Computed values

Crystal  Symmetry  Theory  Result
Au2 Fe4 Pt1  Cmmm, No. 65  EAM (force field)  unit cell volume (Z = 2) 184.5 Å³; volume per atom 13.18 Å³
Ba3 O6 Sb2  P-1, No. 2  hybrid DFT (HSE06)  conventional cell volume 678.1 Å³; number of atoms in the cell 33
C1 Si5  C2/m, No. 12  GFN1-xTB (tight binding)  unit cell volume (24 atoms) 424.5 Å³
Al3 Ga3 In2 N8  Pm, No. 6  DFT (PBEsol)  cell volume (16 atoms) 192.0 Å³; volume per atom 12.00 Å³
Mg3ZnSe4  P-43m  hybrid DFT (HSE06)  unit cell volume (8 atoms) 203.8 Å³
Cs1 H2 Li1 O2  Pm, No. 6  DFT (PBEsol)  cell volume V 90.84 Å³; number of atoms in the cell 6
Be2 Co3 Cu4 Pd1  P4/mmm, No. 123  DFT (r2SCAN)  cell volume (10 atoms) 107.4 Å³; volume per atom 10.74 Å³
Sr4Ga2PN  Amm2  MACE-MPA-0 (machine-learned potential)  volume of the conventional unit cell (16 atoms) 455.4 Å³
Al1 Ga1 P2  Cm, No. 8  HISS  conventional cell volume 322.9 Å³; number of formula units Z 4
Ti6ZnIn  Pm-3  DFT (r2SCAN)  volume of the unit cell 136.4 Å³; number of formula units Z 1
Ru1 Sb2 Sr1  Cmcm, No. 63  DFT (r2SCAN)  volume of the conventional unit cell (Z = 4) 395.8 Å³
Ga1 O1 Sc3  Pm-3m, No. 221  MACE-MPA-0 (machine-learned potential)  volume of the unit cell (Z = 1) 83.73 Å³
NaLaRuH6  F-43m  DFT (r2SCAN)  cell volume V (36 atoms) 386.3 Å³; volume per atom 10.73 Å³
Al2 Ga1 Ni2  P3m1, No. 156  DFT (PBE)  volume of the unit cell 69.76 Å³; number of formula units Z 1; volume per atom 13.95 Å³
O3 Pt1 Ra1  Pnma, No. 62  DFT (r2SCAN)  cell volume 326.6 Å³; number of atoms in the cell 20; volume per atom 16.33 Å³
MgZnO2  Pmc21  DFT (r2SCAN)  unit cell volume (8 atoms) 94.48 Å³